Fe3O4F2 in C2/m
functional: r2SCAN+U
bulk over shear modulus: 2.11
longitudinal sound speed: 7.42 km/s
transverse sound speed: 4.00 km/s
mean sound speed: 4.46 km/s
Debye temperature: 604 K
minimum lattice thermal conductivity: 1.8 W/(m K)